DFT results

At the r2SCAN+rVV10 level, CdLiSe₃Tl (Cm, monoclinic) shows a volume of 27 Å³ per atom.

At the r2SCAN level, Fe4CoGa (P4/mmm) shows a quadrupole coupling size (Ga) of 7.80 MHz and a highest NQR line (Ga) of 3.90 MHz.

According to r2SCAN, Mn₄ScTa (R3m, rhombohedral) has a quadrupole coupling size (Ta) of 596 MHz and a highest NQR line (Ta) of 128 MHz.

According to r2SCAN, BiHfSbO6 (P-31c) has a static permittivity of 34.